the study of adsorption in HSE06+D4 (starting from r2SCAN's structures) gives the (102) facet of Zn2CuBS4 (I-42m) (slab: large) an adsorption energy of CO by HSE06+D4 of -0.71 eV.